Computed values

We ran SG4 on a neutral missing Ir atom (V_{Ir}) (site 3 of 3) in orthorhombic Ta3Ir5 [Cmmm, orthorhombic] (32-atom cell, Ir-rich) (remark: doubtful: it includes the strain energy of another functional's geometry) and found that its formation energy is 3.16 eV.